Calculated properties

We ran G₀W₀@r2SCAN on HfSn2O6 (space group P42/mnm) and found that its calculated excess of the least direct gap over the band gap by G0W0, before the exciton is 0.00 eV.

When TlTiF5 (space group Pnma) is calculated with G₀W₀@r2SCAN, the calculated excess of the least direct gap over the band gap by G0W0, before the exciton is 0.26 eV.